Computed values

Task: estimate the r2SCAN result for WNi$_{6}$Sb in Pmm2.
Answer: elastic stiffness constant C$_{44}$ 79.8 GPa, elastic stiffness constant C$_{55}$ 64.7 GPa and elastic stiffness constant C$_{66}$ 57.6 GPa

Task: estimate the r2SCAN result for Zr2Au3Ga in Fmmm.
Answer: elastic stiffness constant C$_{44}$ 75.5 GPa, elastic stiffness constant C$_{55}$ 37.7 GPa and elastic stiffness constant C$_{66}$ 35.8 GPa

Task: estimate the r2SCAN result for PtGeSi in P2$_{1}$/c.
Answer: elastic stiffness constant C$_{46}$ -10.7 GPa

Q: What does r2SCAN give for Ba$_{2}$RhAg$_{2}$ in C2/m?
A: The elastic stiffness constant C$_{44}$ is 11.3 GPa, the elastic stiffness constant C$_{55}$ is 14.5 GPa, the elastic stiffness constant C$_{66}$ is 11.8 GPa, the elastic stiffness constant C$_{15}$ is 0.9 GPa, the elastic stiffness constant C$_{25}$ is 4.7 GPa and the elastic stiffness constant C$_{35}$ is -5.0 GPa.

Task: estimate the r2SCAN result for Sc6SnP2S3 in C2/m.
Answer: elastic stiffness constant C$_{11}$ 187 GPa, elastic stiffness constant C$_{12}$ 40.9 GPa, elastic stiffness constant C$_{13}$ 37.4 GPa, elastic stiffness constant C$_{22}$ 156 GPa, elastic stiffness constant C$_{23}$ 75.9 GPa and elastic stiffness constant C$_{33}$ 162 GPa

Task: estimate the r2SCAN result for Ir$_{4}$PtGa$_{5}$ in P4/mmm.
Answer: elastic stiffness constant C$_{11}$ 399 GPa, elastic stiffness constant C$_{12}$ 111 GPa, elastic stiffness constant C$_{13}$ 196 GPa, elastic stiffness constant C$_{33}$ 277 GPa, elastic stiffness constant C$_{44}$ 39.8 GPa and elastic stiffness constant C$_{66}$ 65.2 GPa

Task: estimate the r2SCAN result for ScPt$_{2}$In$_{7}$ in I4/mmm.
Answer: elastic stiffness constant C$_{11}$ 141 GPa, elastic stiffness constant C$_{12}$ 49.7 GPa, elastic stiffness constant C$_{13}$ 66.7 GPa, elastic stiffness constant C$_{33}$ 133 GPa, elastic stiffness constant C$_{44}$ 33.9 GPa and elastic stiffness constant C$_{66}$ 32.3 GPa

Q: What does r2SCAN give for Hf$_{2}$ZrNi$_{2}$Pt$_{2}$As$_{4}$ in Pm?
A: The elastic stiffness constant C$_{44}$ is 67.2 GPa, the elastic stiffness constant C$_{55}$ is 50.6 GPa, the elastic stiffness constant C$_{66}$ is 65.6 GPa and the elastic stiffness constant C$_{35}$ is -21.5 GPa.

Task: estimate the r2SCAN result for Ca$_{2}$Mg$_{4}$Zn$_{3}$ in C2/m.
Answer: elastic stiffness constant C$_{44}$ 21.5 GPa, elastic stiffness constant C$_{55}$ 19.7 GPa, elastic stiffness constant C$_{66}$ 18.6 GPa, elastic stiffness constant C$_{15}$ -4.3 GPa, elastic stiffness constant C$_{25}$ 7.8 GPa and elastic stiffness constant C$_{35}$ 1.6 GPa

Task: estimate the r2SCAN result for SrCu$_{2}$(TeO$_{3}$)$_{2}$Cl$_{2}$ in P2$_{1}$.
Answer: elastic stiffness constant C$_{11}$ 105 GPa, elastic stiffness constant C$_{12}$ 31.5 GPa, elastic stiffness constant C$_{13}$ 28.0 GPa, elastic stiffness constant C$_{22}$ 66.3 GPa, elastic stiffness constant C$_{23}$ 43.8 GPa and elastic stiffness constant C$_{33}$ 84.3 GPa

Task: estimate the r2SCAN result for Y3ScAl8 in P3m1.
Answer: elastic stiffness constant C$_{11}$ 182 GPa, elastic stiffness constant C$_{12}$ 36.9 GPa, elastic stiffness constant C$_{13}$ 48.2 GPa, elastic stiffness constant C$_{33}$ 151 GPa, elastic stiffness constant C$_{44}$ 70.2 GPa and elastic stiffness constant C$_{14}$ -1.0 GPa

Q: What does r2SCAN give for Ag2GeS3 in Cc?
A: The elastic stiffness constant C$_{11}$ is 69.5 GPa, the elastic stiffness constant C$_{12}$ is 44.5 GPa, the elastic stiffness constant C$_{13}$ is 39.3 GPa, the elastic stiffness constant C$_{22}$ is 97.4 GPa, the elastic stiffness constant C$_{23}$ is 45.5 GPa and the elastic stiffness constant C$_{33}$ is 84.0 GPa.

Q: What does r2SCAN give for Mg$_{4}$VN$_{4}$ in P$\bar{1}$?
A: The elastic stiffness constant C$_{44}$ is 60.9 GPa, the elastic stiffness constant C$_{55}$ is 74.5 GPa, the elastic stiffness constant C$_{66}$ is 76.0 GPa, the elastic stiffness constant C$_{14}$ is 2.1 GPa, the elastic stiffness constant C$_{15}$ is -8.3 GPa and the elastic stiffness constant C$_{16}$ is -12.3 GPa.

Q: What does r2SCAN give for PdSnS in Pca2$_{1}$?
A: The elastic stiffness constant C$_{44}$ is 38.8 GPa, the elastic stiffness constant C$_{55}$ is 45.5 GPa and the elastic stiffness constant C$_{66}$ is 40.9 GPa.

Task: estimate the r2SCAN result for Ti3C2 in C2/m.
Answer: elastic stiffness constant C$_{46}$ -9.7 GPa

Task: estimate the r²SCAN+rVV10 result for Nb$_{2}$PtSe$_{2}$S$_{4}$ in C2/m.
Answer: elastic stiffness constant C$_{11}$ 44.5 GPa, elastic stiffness constant C$_{12}$ 12.8 GPa, elastic stiffness constant C$_{13}$ 22.6 GPa, elastic stiffness constant C$_{22}$ 171 GPa, elastic stiffness constant C$_{23}$ 35.8 GPa and elastic stiffness constant C$_{33}$ 176 GPa

Q: What does r2SCAN give for SrVN$_{2}$ in P2$_{1}$/c?
A: The elastic stiffness constant C$_{11}$ is 155 GPa, the elastic stiffness constant C$_{12}$ is 75.5 GPa, the elastic stiffness constant C$_{13}$ is 87.5 GPa, the elastic stiffness constant C$_{22}$ is 190 GPa, the elastic stiffness constant C$_{23}$ is 63.2 GPa and the elastic stiffness constant C$_{33}$ is 111 GPa.

Task: estimate the r2SCAN result for Ba$_{3}$PdPt in C2/m.
Answer: elastic stiffness constant C$_{11}$ 28.1 GPa, elastic stiffness constant C$_{12}$ 16.9 GPa, elastic stiffness constant C$_{13}$ 14.7 GPa, elastic stiffness constant C$_{22}$ 44.7 GPa, elastic stiffness constant C$_{23}$ 11.8 GPa and elastic stiffness constant C$_{33}$ 36.6 GPa

Task: estimate the r2SCAN result for Yb$_{2}$Te$_{4}$O$_{11}$ in C2/c.
Answer: elastic stiffness constant C$_{44}$ 40.7 GPa, elastic stiffness constant C$_{55}$ 52.5 GPa, elastic stiffness constant C$_{66}$ 53.5 GPa, elastic stiffness constant C$_{15}$ -16.6 GPa, elastic stiffness constant C$_{25}$ -8.9 GPa and elastic stiffness constant C$_{35}$ -23.8 GPa

Task: estimate the r²SCAN+rVV10 result for CsTmZnTe$_{3}$ in Cmcm.
Answer: elastic stiffness constant C$_{44}$ 8.9 GPa, elastic stiffness constant C$_{55}$ 18.9 GPa and elastic stiffness constant C$_{66}$ 15.6 GPa

Task: estimate the r²SCAN+U result for BiCoO(AsO$_{4}$) in P$\bar{1}$.
Answer: elastic stiffness constant C$_{45}$ 24.5 GPa, elastic stiffness constant C$_{46}$ 0.4 GPa and elastic stiffness constant C$_{56}$ 5.0 GPa

Q: What does r2SCAN give for ZrMnAu$_{6}$ in C2/m?
A: The elastic stiffness constant C$_{46}$ is 6.8 GPa.

Q: What does r2SCAN give for TbAl in Pbcm?
A: The elastic stiffness constant C$_{44}$ is 46.0 GPa, the elastic stiffness constant C$_{55}$ is 35.7 GPa and the elastic stiffness constant C$_{66}$ is 55.1 GPa.

Task: estimate the r2SCAN result for Mg4Pd5Zn in P4/mmm.
Answer: elastic stiffness constant C$_{11}$ 155 GPa, elastic stiffness constant C$_{12}$ 78.5 GPa, elastic stiffness constant C$_{13}$ 105 GPa, elastic stiffness constant C$_{33}$ 128 GPa, elastic stiffness constant C$_{44}$ 70.6 GPa and elastic stiffness constant C$_{66}$ 51.4 GPa

Task: estimate the r2SCAN result for AgMnOTe in P4/nmm.
Answer: elastic stiffness constant C$_{11}$ 156 GPa, elastic stiffness constant C$_{12}$ 95.2 GPa, elastic stiffness constant C$_{13}$ 35.0 GPa, elastic stiffness constant C$_{33}$ 63.6 GPa, elastic stiffness constant C$_{44}$ 8.7 GPa and elastic stiffness constant C$_{66}$ 64.9 GPa

Task: estimate the r2SCAN result for Li2BeH4 in P21/c.
Answer: elastic stiffness constant C$_{44}$ 24.1 GPa, elastic stiffness constant C$_{55}$ 16.9 GPa, elastic stiffness constant C$_{66}$ 14.8 GPa, elastic stiffness constant C$_{15}$ 3.4 GPa, elastic stiffness constant C$_{25}$ -3.5 GPa and elastic stiffness constant C$_{35}$ 5.9 GPa

Task: estimate the r2SCAN result for Ba$_{4}$Ca$_{3}$Mg in P4/mmm.
Answer: elastic stiffness constant C$_{11}$ 20.8 GPa, elastic stiffness constant C$_{12}$ 6.3 GPa, elastic stiffness constant C$_{13}$ 11.5 GPa, elastic stiffness constant C$_{33}$ 14.4 GPa, elastic stiffness constant C$_{44}$ 13.5 GPa and elastic stiffness constant C$_{66}$ 5.5 GPa

Q: What does r²SCAN+rVV10 give for C$_{30}$H$_{20}$Cd$_{3}$N$_{14}$S$_{12}$ in P$\bar{1}$?
A: The elastic stiffness constant C$_{11}$ is 27.4 GPa, the elastic stiffness constant C$_{12}$ is 9.7 GPa, the elastic stiffness constant C$_{13}$ is 9.0 GPa, the elastic stiffness constant C$_{22}$ is 22.9 GPa, the elastic stiffness constant C$_{23}$ is 9.5 GPa and the elastic stiffness constant C$_{33}$ is 18.4 GPa.

Task: estimate the r2SCAN result for ScZr$_{6}$Rh$_{2}$ in C2/m.
Answer: elastic stiffness constant C$_{44}$ 42.5 GPa, elastic stiffness constant C$_{55}$ 45.5 GPa, elastic stiffness constant C$_{66}$ 51.9 GPa, elastic stiffness constant C$_{15}$ -5.4 GPa, elastic stiffness constant C$_{25}$ -8.3 GPa and elastic stiffness constant C$_{35}$ 7.7 GPa

Q: What does r2SCAN give for ScPdAl2 in Cmcm?
A: The elastic stiffness constant C$_{11}$ is 198 GPa, the elastic stiffness constant C$_{12}$ is 72.4 GPa, the elastic stiffness constant C$_{13}$ is 97.0 GPa, the elastic stiffness constant C$_{22}$ is 190 GPa, the elastic stiffness constant C$_{23}$ is 72.1 GPa and the elastic stiffness constant C$_{33}$ is 155 GPa.

Task: estimate the r²SCAN+rVV10 result for Be$_{2}$Br$_{3}$Cl in Cm.
Answer: elastic stiffness constant C$_{44}$ 6.9 GPa, elastic stiffness constant C$_{55}$ 5.6 GPa, elastic stiffness constant C$_{66}$ 5.4 GPa, elastic stiffness constant C$_{15}$ -2.6 GPa, elastic stiffness constant C$_{25}$ 1.8 GPa and elastic stiffness constant C$_{35}$ 3.3 GPa

Q: What does r2SCAN give for LiAc$_{4}$CuO$_{8}$ in Cmmm?
A: The elastic stiffness constant C$_{44}$ is 43.8 GPa, the elastic stiffness constant C$_{55}$ is 26.4 GPa and the elastic stiffness constant C$_{66}$ is 43.6 GPa.